DFT results

Compound	Space group	Functional	Remark	Result
L10 PdPt	-	DFT-PBE	-	unit cell volume 30.78 Å³; number of formula units Z 1
cubic tantalum carbide	-	DFT (r2SCAN)	-	unit cell volume 89.15 Å³; number of atoms in the cell 8
WZ indium arsenide	-	PET-OMat-S+D3(BJ) (machine-learned potential)	-	unit-cell volume (Z = 2) 114.4 Å³
SnAu	R-3m	DFT (r2SCAN)	-	unit cell volume (hexagonal axes) 136.8 Å³; number of atoms in the cell 6
epsilon-hafnium dihydride	-	PET-MAD-S 1.6 (machine-learned potential)	doubtful: it relaxed to a cell whose proportions differ from the given one's by over 8%	volume of the conventional unit cell 52.01 Å³; number of atoms in the cell 6
zinc-blende BP	F-43m	GFN1-xTB (tight binding)	-	unit cell volume (8 atoms) 95.74 Å³
Co47Si23BH	Pm	DFT (r2SCAN)	-	unit cell volume 745.2 Å³; number of atoms in the cell 72
MgCd3Hg2Se2Te4	P1, no. 1	DFT (LDA)	-	cell volume V (Z = 1) 376.7 Å³
CrTi4N5	C2/m, no. 12	DFT (r2SCAN)	-	cell volume V 187.4 Å³; number of formula units Z 2; volume per atom 9.370 Å³
ordered Hg0.25Zn0.75Te	P3m1, no. 156	Stillinger-Weber (force field)	-	cell volume V 237.0 Å³; number of atoms in the cell 8
Mg3MoN4	Cmcm, no. 63	DFT (r2SCAN)	-	cell volume 426.2 Å³; number of atoms in the cell 32
BaTiTa2O8	P-3m1, no. 164	DFT (r2SCAN)	-	cell volume V (Z = 1) 203.6 Å³
MgCdBe2Se4	P3m1, no. 156	r2SCAN+D3(BJ)	-	volume of the unit cell (8 atoms) 174.0 Å³
C10H14NO5P	P21, no. 4	r2SCAN+rVV10	-	unit cell volume 562.3 Å³; number of formula units Z 2; volume per atom 9.070 Å³
CuGaSSe	Cc, no. 9	PET-OMat-S (machine-learned potential)	-	cell volume V (16 atoms) 332.4 Å³
MgSc	R-3m, no. 166	rev-vdW-DF2	-	unit cell volume (hexagonal axes, Z = 3) 139.7 Å³; volume per atom 23.28 Å³